Calculated properties

At the DFT (r2SCAN) level, Zn4SSe3 in Amm2 shows a volume of the conventional unit cell (16 atoms) of 350.5 Å³ and a volume per atom of 21.90 Å³.

According to HSE06+D3, Y2CBr2 in R-3m has a cell volume (hexagonal axes, Z = 3) of 340.4 Å³ and a volume per atom of 22.69 Å³.

According to DFT (PBEsol), NbO$_8$V$_3$ in Cmmm has a cell volume (Z = 2) of 244.5 Å³.

According to PET-OMat-S (machine-learned potential), Cd2BVO6 in R3 has a conventional cell volume (hexagonal axes, 30 atoms) of 353.9 Å³.